Simulation summary

Q: What does PBEsol give for Co1 Cu4 Pd2 (R3m)?
A: The unit cell volume (hexagonal axes) is 258.7 Å³ and the number of atoms in the cell is 21.

Task: estimate the r2SCAN result for AuTaCl7 (P1).
Answer: unit cell volume (18 atoms) 538.0 Å³ and volume per atom 29.89 Å³

Task: estimate the HSE12 result for Fe1 Ni5 (P2/m).
Answer: unit cell volume 68.65 Å³, number of atoms in the cell 6 and volume per atom 11.44 Å³

Q: What does PBEsol give for La4 N7 Ni1 Ti2 (P42/mmc)?
A: The unit cell volume is 413.0 Å³ and the number of formula units Z is 2.